{"compound": "wurtzite MgO", "method": "RS-DDH", "calculated band gap [eV]": 6.61, "observed": "MgO (rock salt, Fm-3m): band gap = 7.7 eV"}
{"compound": "α-SnMnLi2S4", "method": "r2SCAN and HSE06", "electronic permittivity": 4.40, "ionic permittivity": 2.58, "refractive index": 2.10, "birefringence": 0.052, "reflectance below the gap": 0.126, "electronic polarisability [Å³ per formula unit]": 22.4}